crystal; symmetry; system; functional; theoretical widest band gap in the vicinity of the Fermi level [eV]; theoretical HOMO-LUMO gap [eV]
PtCuPS₂; Cmc2₁; neutral missing sulfur atom (next to 2 Cu and 2 Pt), supercell of 30 atoms; HSE; 0.357; 0.357
AlB₂As₃; P3m1; -; PBE0; 1.549; 1.549
Ge₂Si₅; I4̄m2; tin-on-germanium substitution (site 2 of 2), dopant: Sn, 25%; DD-RSH-CAM; 0.592; 0.592
Ba₃MgTaNbO₉; P3m1; neutral missing oxygen atom (next to 1 Mg and 1 Ta), supercell of 30 atoms; optPBE-vdW; 2.356; 0.060